Computed values

| Crystal | Space group | Functional | Result |
|---|---|---|---|
| RbScGeSe3 | P21/m | r2SCAN+rVV10 | unit cell volume (12 atoms) 337.9 Å³; volume per atom 28.16 Å³ |
| PtAgIn6 | P-6m2 | GGA-PBEsol | unit cell volume (8 atoms) 181.5 Å³ |
| Nb6MoRu | I4/mmm | r²SCAN | unit cell volume 272.4 Å³; number of atoms in the cell 16; volume per atom 17.02 Å³ |
| Mg4Rh5Ge | P4/mmm | PET-OMAD-S (machine-learned potential) | unit cell volume (10 atoms) 143.8 Å³ |
| Zr2HI6 | Amm2 | optB86b-vdW | unit cell volume 616.1 Å³; number of atoms in the cell 18; volume per atom 34.23 Å³ |
| Li8WO6 | R-3 | SevenNet-0 (machine-learned potential) | unit cell volume (hexagonal axes) 407.0 Å³; number of formula units Z 3; volume per atom 9.044 Å³ |
| Na3Ag3As2 | R-3m | r²SCAN | unit cell volume (hexagonal axes) 555.1 Å³; number of atoms in the cell 24 |
| MgAuZn2Se4 | I-42m | r2SCAN+SOC | unit cell volume (16 atoms) 387.1 Å³; volume per atom 24.19 Å³ |
| Sc2ZrN2 | Immm | LDA | unit cell volume 135.7 Å³; number of formula units Z 2 |
| Ba4AlInSn2Bi2 | Pm | PET-OMAD-S (machine-learned potential) | unit cell volume 367.5 Å³; number of atoms in the cell 10 |
| CrICl2 | C2/m | r2SCAN+U | unit cell volume (Z = 4) 449.8 Å³ |
| Au2InBi2 | P21/m | GGA-PBEsol | unit cell volume (10 atoms) 256.9 Å³ |